DFT results

HSE run on tetragonal Al3GaAu4 (#123), on the lattice of Rh4GaAl3 finished: calculated band gap = 0.0 eV
r²SCAN+U run on orthorhombic FeNdO3 (remark: 4f levels left out; 4f moments left out) finished: band gap pressure coefficient = 0.3 meV/GPa, calculated dE_g/d ln V = -0.05 eV, calculated rate of change of the minimum vertical gap with the natural logarithm of volume = -0.05 eV, fractional change in magnetic moment per fractional change in volume = 0.12, bulk modulus B = 184 GPa
r²SCAN+rVV10 run on a-Ti0.83Al0.17O1.915 (remark: a learned potential made the glass; this method failed its lab check; its conductivities tend to be low) finished: kAF (T = 600 K) = 1.52 W m⁻¹ K⁻¹
GGA-PBEsol run on Ni7Si (P-6m2) finished: compression modulus = 233 GPa
HSE run on triclinic C6H8CaN2O8S2 (#2) finished: calculated smallest direct gap = 3.56 eV, calculated band gap with SOC = 3.54 eV
r²SCAN run on triclinic Al2CaSiO6 (#1) finished: stiffness matrix element C45 = 3.1 GPa, stiffness matrix element C46 = 22.9 GPa, stiffness matrix element C56 = -6.9 GPa
RPA@r²SCAN run on tetragonal PdNiSi2 (#99) finished: formation energy = -0.4 eV atom⁻¹
r²SCAN with spin–orbit coupling run on monoclinic Bi2Ba2O2Se3 (#12) (remark: The undoped crystal's own electrons and holes change the coefficient by 10 μV/K or more up to 10¹⁸ per cm³ at 900 K, and the second set's often at heavier doping and lower temperature too. Those values hang on the gap, and on giving electrons and holes the same relaxation time. r2SCAN usually makes a gap too narrow. HSE06 gives these bands a gap of 1.42 eV) finished: intrinsic conductivity normalised by the scattering time τ along the axis of highest σ at 600 K = 0.00020 ×10¹⁸ per Ω m s, intrinsic conductivity normalised by the scattering time τ along the axis of highest σ at 900 K = 0.017 ×10¹⁸ per Ω m s, undoped electrical conductivity normalised by relaxation time τ (second principal axis, 600 K) = 8.4e-05 ×10¹⁸ per Ω m s, undoped electrical conductivity normalised by relaxation time τ (second principal axis, 900 K) = 0.0065 ×10¹⁸ per Ω m s, undoped electrical conductivity over relaxation time along the third principal axis at 600 K = 2.3e-05 ×10¹⁸ per Ω m s, undoped electrical conductivity over relaxation time along the third principal axis at 900 K = 0.0017 ×10¹⁸ per Ω m s
HSEsol run on orthorhombic Ni2LaGe (#63), +1.6% biaxial strain in the (001) plane finished: D(E) averaged from about 0.2 eV below to about 0.2 eV above EF = 0.510 states/eV per atom
r²SCAN run on cubic IrFeNbMg (#216) finished: E above hull = 111 meV per atom, cohesion energy = 5.23 eV atom⁻¹, ρ_calc = 10.05 g/cm^3, ΔEf with SOC = -0.246 eV atom⁻¹
r²SCAN run on MgSnF6 (R-3) finished: volume per atom = 13 Å^3/atom
r²SCAN run on hexagonal PtY8 (#189) finished: NN Y–Pt separation = 2.90 Å, shortest Y–Y distance = 3.40 Å
TASK run on tetragonal WLiFrO4 (#82), neutral W vacancy (V_W), 28-atom cell (remark: doubtful: the cell's symmetry or starting geometry may have kept it from a lower structure) finished: total spin magnetic moment of the cell = 5.996 μ_B, largest single-site spin moment (m_max) = 1.321 μ_B
r²SCAN run on triclinic AuPt3Pd8 (#2) finished: volume per atom = 15 Å^3/atom
revTPSS run on tetragonal LaCaSe2 (#123) finished: formation energy = -2.1 eV atom⁻¹
HSE run on Zr2Pt3NiSi4 (P-4m2), Zn substituting for Ni, 1 in 4 finished: substitution energy = 1.0 eV
r²SCAN run on tetragonal Mg3Gd5 (#123) finished: average Bader charge of Gd = 0.43 e, average Bader charge of Mg = -0.70 e
r²SCAN run on monoclinic InCo2Sc8 (#12) finished: formation energy = -0.2 eV atom⁻¹
r²SCAN+rVV10 shifted to the HSE06 gap run on monoclinic UAc2K2S6 (#12) finished: direct absorption onset at α = 1 μm⁻¹ = 2.99 eV, calculated absorption onset relative to the band gap = 0.22 eV, direct absorption onset at α = 10 μm⁻¹ = 4.46 eV, direct optical absorption coefficient α at λ = 589 nm = 0.00 per μm, η_max of an ideal 0.5 μm thick solar cell (direct transitions only) = 3.0 %
PBEsol+SOC run on cubic Fe4YMg (#216) finished: total magnetic moment per atom = 1.4 μB/atom
HSE run on CuU3O10 (P-1) finished: size of the largest magnetic moment inside any copper atomic sphere = 0.76 μ_B
HSE06 with spin–orbit coupling run on monoclinic Ag3AsO4 (#15) finished: intrinsic conductivity normalised by the scattering time τ along the axis of highest σ at 900 K = 0.0049 ×10¹⁸ per Ω m s, undoped electrical conductivity normalised by relaxation time τ (second principal axis, 900 K) = 0.0032 ×10¹⁸ per Ω m s, undoped electrical conductivity over relaxation time along the third principal axis at 900 K = 0.0021 ×10¹⁸ per Ω m s
r²SCAN+rVV10 and r²SCAN run on monoclinic Al2MgCl8 (#15) finished: dimensionless Fröhlich coupling strength for electrons = 1.71, electron-polaron binding energy Eb = 71 meV, electron effective mass including polaronic renormalisation = 0.63 m₀, average ħω_LO = 40 meV
evGW0 run on orthorhombic CdGeS (#44) finished: calculated band gap = 0.9 eV
r²SCAN run on orthorhombic Cu6ZrY (#25) finished: ε″ (interband, 0.5 eV) = 88, ε″ (interband, 0.75 eV) = 52, ε″ (interband, 1 eV) = 36, ε″ (interband, 1.25 eV) = 24, ε″ (interband, 1.5 eV) = 19, ε″ (interband, 2 eV) = 15
PET-OMat-S+D3(BJ) (machine-learned potential) run on monoclinic In2ScAlN4 (#12) finished: frequency of the lowest Γ-point optical mode (negative values denote imaginary frequencies) = 127.2 cm-1, lattice thermal conductivity (κxx + κyy + κzz)/3 at 300 K = 6.803 W m⁻¹ K⁻¹, isotopically pure lattice thermal conductivity κ_pure at 300 K, averaged over x, y and z = 6.806 W m⁻¹ K⁻¹
r²SCAN run on orthorhombic MnCaSrS3 (#62) finished: mean-field estimate of the ordering temperature = 288 K, Weiss temperature = -340 K, spin wave (SW) bandwidth WSW = 33 meV
r²SCAN+rVV10 run on rhombohedral PaSc3K4Te8 (#166) finished: calculated band gap = 0.0 eV
r²SCAN+rVV10 run on triclinic C6H18Cl2CoN18O4 (#1) finished: E above hull = 431 meV per atom, cohesion energy = 4.01 eV atom⁻¹, ρ_calc = 2.02 g/cm^3
r²SCAN+U run on monoclinic Pd2CuNa2O6 (#12) finished: average Bader charge of Na = 0.88 e, average Bader charge of Cu = 1.22 e, average Bader charge of Pd = 1.46 e, average Bader charge of O = -0.98 e
r²SCAN run on monoclinic ZrRb2Cl4Br2 (#12), (010) surface, 14.5 Å film finished: surface ionisation energy = 7.3 eV
r²SCANh run on monoclinic Ga15BiLa8O36 (#8) finished: volume per atom = 13 Å^3/atom